According to r2SCAN and r2SCAN+rVV10, K2Se3 (Cmc21) has a n (E ∥ a) of 2.796, a refractive index for light polarized along the b axis of 1.879 and a n (E ∥ c) of 2.438.
At the r2SCAN+U level, CaNi2O5 (Pmmn) shows a number of electrons in occupied 3d states per Ni atom of 8.0, a Ni 3d-band center vs. VBM (occupied states) of -3.70 eV, a number of electrons in occupied 2p states per O atom of 4.9 and an O 2p-band center vs. VBM (occupied states) of -3.44 eV.
At the vdW-DF3-opt1 level, a (110)-oriented surface of BiGa2In6 (C2/m) (t_film = 8.5 Å) (remark: doubtful: it includes the strain energy of another functional's geometry) shows a surface energy σ of 0.48 J m⁻².
According to DFT-r2SCAN, a (001)-oriented surface of CoGe2 (Cmce) (half a plane of Ge termination above Ge) has a WF of 4.66 eV.
According to r2SCAN+rVV10, a-Si0.53Al0.47O1.24N0.35 (remark: a learned potential made the glass) has a dens. of 2.828 g/cc, an elastic modulus of 127.509 GPa, a mean coordination of the cations of 4.137, an average bond length of 1.742 Å and a formation energy E_f of -2.580 eV atom⁻¹.
According to DFT-r2SCAN, Tb4Fe3B6 (C2/m) (remark: metallic, and in good metals electrons carry most of the heat) has a bulk-to-shear modulus ratio of 2.52, a longitudinal sound velocity v_L of 4.41 km s⁻¹, a transverse wave speed c_T of 2.25 km s⁻¹, an average sound speed v_avg of 2.52 km s⁻¹, a Debye temp. of 312 K and a minimum lattice thermal conductivity of 0.86 W/mK.
At the DFT-r2SCAN level, NiPt3Sc4 (Pmmm) shows a calculated SOC-corrected band gap of 0.00 eV.
At the DFT-r2SCAN level, a neutral Nb monovacancy in AlNb6Pt (Pm-3) (supercell size: 32 atoms) shows a mean outward displacement of first-shell atoms from the defect site of -0.020 Å and a maximum atomic displacement in the host lattice of 0.177 Å.
According to r2SCAN+rVV10, Ni2S3Ta (P2_1/m) has a calculated electronic band gap of 0.00 eV.
At the DFT-r2SCAN level, AgS3SrY (C2/m) shows an elastic tensor component C11 of 108 GPa, an elastic tensor component C12 of 33.4 GPa, an elastic tensor component C13 of 44.5 GPa, an elastic tensor component C22 of 119 GPa, an elastic tensor component C23 of 42.9 GPa and an elastic tensor component C33 of 104 GPa.
At the vdW-DF3-opt2 level, Ca2Ge3Ru4SiSr2 (I4mm) shows a V/N of 21.3 Å^3/atom.
At the DFT-r2SCAN level, Ir2Ti (C2/m) shows a formation energy of -0.81 eV atom⁻¹.